PET-MAD-S 1.6 (machine-learned potential) run on Ta3Mo2 (space group I4/mmm) finished: cell volume = 171.0 Å³, number of atoms in the cell = 10, volume per atom = 17.10 Å³
GGA-PBEsol run on Li3AgCl4 (space group R3m) finished: cell volume (hexagonal axes) = 513.2 Å³, number of formula units Z = 3
r2SCAN+rVV10 run on Ge4SiSe6 (space group Cc) finished: cell volume (Z = 4) = 1203 Å³
r2SCAN+rVV10 run on BaYbCdP2 (space group Cmc21) finished: cell volume (20 atoms) = 511.6 Å³, volume per atom = 25.58 Å³
GGA-PBE run on CdSnSe2 (space group P-4m2) finished: cell volume = 136.6 Å³, number of formula units Z = 1
r2SCAN0 run on orthorhombic OsB2 finished: cell volume (6 atoms) = 53.94 Å³
GGA-PBE run on HfZrGe2O8 (space group P2) finished: cell volume = 152.2 Å³, number of formula units Z = 1
WC run on As (space group Pm-3m) finished: cell volume = 19.75 Å³, number of atoms in the cell = 1
TM run on W3P (space group Pm-3n) finished: cell volume = 117.1 Å³, number of atoms in the cell = 8
r²SCAN run on Ca3Hf2ZrAs6 (space group C2/m) finished: cell volume (Z = 2) = 548.6 Å³
GGA-PBEsol run on W3MoO12 (space group Pmm2) finished: cell volume (16 atoms) = 222.4 Å³
PET-OMat-S (machine-learned potential) run on Cr5Pt (space group Cmmm) finished: cell volume = 154.8 Å³, number of atoms in the cell = 12, volume per atom = 12.90 Å³
r2SCAN+SOC run on MgHg2ZnTe4 (space group P3m1) finished: cell volume = 265.3 Å³, number of atoms in the cell = 8
GGA-PBEsol run on Al2Ge3 (space group Fmmm) finished: cell volume = 347.2 Å³, number of atoms in the cell = 20
GGA-PBEsol run on HgZn7S6Se2 (space group P3m1) finished: cell volume = 331.0 Å³, number of atoms in the cell = 16
r²SCAN run on ScNi2B (space group Pnma) finished: cell volume (Z = 4) = 180.0 Å³